{"compound": "KNaTa2O6", "space_group": "Pmm2", "method": "DFT-PBEsol", "conventional cell volume (10 atoms) [Å³]": 124.9}